Calculated properties

Formula  Space group  Case  Theory  Result
Mg2Cd2Zn3S7  Cm  -  DFT-HSE06  computed energy gap 3.14 eV
Hf2IrGa3  Cm  -  DFT-r2SCAN  C46 2.0 GPa
AgTaO3  R-3  -  DFT-r2SCAN  ΔE(VB1–VB2) 0.00 eV
Nb3VTe8  R-3m  -  r2SCAN+rVV10  exfoliation energy (E_exf) 22.2 meV/Å^2; energy per atom required to isolate a layer from the bulk 87 meV/atom; exfoliation energy relative to a lower-energy bulk stacking 22.9 meV/Å^2; monolayer density of states at the Fermi level 0.32 per eV per atom; monolayer WF 4.85 eV
Bi3IrS6  P2_1/m  -  r2SCAN+rVV10  energy above hull (E_hull) 79 meV/atom; E_coh per atom 3.77 eV/atom; volumetric mass density 7.04 g/cc; formation energy with SOC -0.321 eV/atom
KLaRhO3  C2/m  -  DFT-r2SCAN  energy above hull (E_hull) 50 meV/atom; E_coh per atom 5.30 eV/atom; volumetric mass density 5.70 g/cc
Cs3Pr2HoSe6  C2/m  -  r2SCAN+rVV10  distance between the nearest holmium and selenium atoms 2.88 Å; distance between the nearest praseodymium and selenium atoms 2.99 Å; distance between the nearest cesium and selenium atoms 3.56 Å
MnSc2O4  Fd-3m  -  the RPA on the spins' coupling (on r2SCAN+U's orbitals)  RPA energy gain of ferromagnetic over antiparallel alignment -3 meV per magnetic atom
BaLaGaSe4  P2_1/m  -  r2SCAN+rVV10  energy above hull (E_hull) 15 meV/atom; E_coh per atom 4.71 eV/atom; volumetric mass density 5.46 g/cc
Y2HfS5  Pnma  -  DFT-HSE06  computed direct band gap 2.05 eV; computed band gap in the presence of spin-orbit coupling 2.02 eV; computed lowest direct bandgap including spin-orbit interaction 2.02 eV
OsSbTe  P21/c  -  DFT-r2SCAN  Pugh ratio (K/G) 1.47; longitudinal wave velocity 4.82 km s⁻¹; speed of sound (transverse waves) 2.88 km s⁻¹; mean acoustic wave velocity 3.19 km s⁻¹; T_D 336 K; lower limit of lattice thermal conductivity 0.74 W/(m·K)
Na2BaCoV2O8  P-3  -  r2SCAN+U  EFG V_zz (Na) 0.33 ×10²¹ V/m²; η of the EFG at Na 0.22; magnitude of the Na quadrupole coupling constant 0.827 MHz; highest nuclear quadrupole resonance frequency of sodium 0.417 MHz; EFG V_zz (Ba) -15.4 ×10²¹ V/m²; η of the EFG at Ba 0.00
TaPdZn2  P4/mmm  -  DFT-r2SCAN  magnitude of the Pd quadrupole coupling constant 43.2 MHz; highest nuclear quadrupole resonance frequency of palladium 13.0 MHz; EFG V_zz (Zn) -2.48 ×10²¹ V/m²; η of the EFG at Zn 0.00; magnitude of the Zn quadrupole coupling constant 7.32 MHz; highest nuclear quadrupole resonance frequency of zinc 2.20 MHz
In2O  -  sheet, two layers, turned 180°, In over a deeper In  DFT (LDA)  work function Φ 4.48 eV
SrAu3In3  Pmmn  -  DFT-r2SCAN  thermal pressure coefficient along the a axis at room temperature 4.2 MPa/K; thermal pressure slope ∂P_th/∂T along b at room temperature 3.8 MPa/K; thermal pressure coefficient along the c axis at room temperature 3.6 MPa/K
MgVO(AsO4)  P2_12_12_1  -  DFT-r2SCAN  largest sphere-integrated spin magnetic moment 1.44 μ_B; E(best non-AM order) − E(best AM order) -0.7 meV per magnetic atom